Simulation summary

compound; space group; case; functional; remark; surface IP [eV]
(010)-oriented monoclinic P5Tm surface; P21/m; outermost layer P, subsurface P and P, from the bulk band edges; HSE06; 4f levels left out; 5.63